Within r2SCAN meta-GGA, TiRhAs (space group P-62m, no. 189) is found to have an abs. cross section per particle volume (small sphere in water, 400–700 nm) of 12 μm²/μm³ and an abs. cross section per particle volume (small sphere in water, 700–1350 nm) of 4.7 μm²/μm³.
Within r²SCAN+rVV10, Bi2Cu2ScO4Te2 (space group I4/mmm) is found to have a wavelength of the reflectance dip of 740 nm and a R_min at the reflectivity dip of 14 %.
Conduction-band electrons in Cu2MgTiSe4 (space group I-42m, no. 121) was studied in r²SCAN+SOC (remark: The undoped crystal's own electrons and holes change the coefficient by 10 μV/K or more up to 10¹⁹ per cm³ at 900 K, and the second set's often at heavier doping and lower temperature too. Those values hang on the gap, and on giving electrons and holes the same relaxation time. r2SCAN usually makes a gap too narrow. HSE06 gives these bands a gap of 1.71 eV), where its S (900 K, doping 1e+18 cm⁻³) equals -164 μV/K, its S (900 K, doping 1e+19 cm⁻³) equals -467 μV/K, its S (900 K, doping 1e+20 cm⁻³) equals -330 μV/K and its S (900 K, doping 1e+21 cm⁻³) equals -156 μV/K.
Sr2FeAuP2 (space group P-6m2, no. 187) was studied in PBEsol+SOC (remark: not the ground state), where its DOS within ~0.2 eV of EF equals 0.788 states/eV per atom, its largest local magnetic moment (spin contribution) equals 2.230 Bohr magnetons and its maximum absolute site-resolved orbital moment m_orb equals 0.086 Bohr magnetons.
NiGaS2 (space group I2_12_12_1, no. 24) (double counting: fixed, bands: pbesol, kelvin: 600) was studied in PBEsol+DMFT at 600 K with a fixed double counting, paramagnetic, where its DMFT spectral gap in the paramagnetic state equals 1.1 eV, its max. long-lived local moment mz (DMFT, PM phase) equals 0.91 Bohr magnetons and its maximum DMFT instantaneous local moment √⟨m_z²⟩ equals 1.04 Bohr magnetons.
Within r²SCAN shifted to the HSE06 gap, KAg2F3 (space group Cmc2_1, no. 36) is found to have an a-axis refractive index at 589 nm of 1.76, a b-axis refractive index at 589 nm of 1.77 and a refractive index n in the crystallographic c direction at λ = 589 nm of 1.74.
Conduction-band electrons in GaAsO4 (space group C222_1, no. 20) was studied in HSE06+SOC, where its highest power factor normalised by the relaxation time at 300 K equals 2.8 ×10¹⁰ W/(m K² s), its highest power factor normalised by the relaxation time at 600 K equals 7.8 ×10¹⁰ W/(m K² s) and its highest power factor normalised by the relaxation time at 900 K equals 14 ×10¹⁰ W/(m K² s).
Within r²SCAN+rVV10, AgCdGaTe3 (space group Cm) is found to have an E_form of -0.4 eV atom⁻¹.
Within HSE06+SOC, the interface of Al0.625Ga0.375As0.875P0.125 with AlxGa1−xAs (x = 0.6875) grown on Al0.6875Ga0.3125As(001) is found to have an electron barrier from Al0.625Ga0.375As0.875P0.125 into Al0.6875Ga0.3125As of 0.030 eV, a hole barrier from Al0.625Ga0.375As0.875P0.125 into Al0.6875Ga0.3125As of 0.005 eV, a computed energy gap of Al0.625Ga0.375As0.875P0.125 of 1.933 eV and a computed energy gap of Al0.6875Ga0.3125As of 1.968 eV.
Within r2SCAN meta-GGA, BiCuGe2O6 (space group C2/c, no. 15) is found to have a mean atoms-in-molecules (AIM) charge on Bi of 2.04 e, a mean atoms-in-molecules (AIM) charge on Cu of 0.70 e, a mean atoms-in-molecules (AIM) charge on Ge of 2.47 e and a mean atoms-in-molecules (AIM) charge on O of -1.28 e.
Within HSE06 hybrid DFT, ZrCuGe2 (space group P4/nmm) is found to have a lowest ω_opt(Γ) (< 0 if imaginary) of 97.78 1/cm.
Within r2SCAN meta-GGA, Nd4GeO8 (space group Pnma, no. 62) is found to have a number of electrons in occupied 5d states per Nd atom of 1.2, an occupied Nd 5d band centre relative to the VBM of -2.16 eV, a number of electrons in occupied 4s states per Ge atom of 0.6, an occupied Ge 4s band centre relative to the VBM of -6.90 eV, a number of electrons in occupied 4p states per Ge atom of 1.0 and an occupied Ge 4p band centre relative to the VBM of -4.10 eV.
Within rev-vdW-DF2, MgCd2Pd3Zn2 (space group Immm, no. 71) (remark: doubtful: it includes the strain energy of another functional's geometry) is found to have a formation energy referenced to the Immm phases of Mg3Pd3Zn2 and Cd3Pd3Zn2 of -2.996 meV/atom.
A (012) slab of PaZrCo (space group Fddd, no. 70) (spin polarisation off) was studied in r2SCAN meta-GGA, where its E_vac − EF equals 3.4 eV.
Within r2SCAN meta-GGA, a (001) slab of Sr10MnRu4O20 (space group I4/m, no. 87) is found to have a specific surface energy of 0.8 J/m^2.
Within r2SCAN meta-GGA, ScPdIn5 (space group P4/mmm, no. 123) is found to have a mean atoms-in-molecules (AIM) charge on Sc of 1.39 e, a mean atoms-in-molecules (AIM) charge on Pd of -0.86 e and a mean atoms-in-molecules (AIM) charge on In of -0.11 e.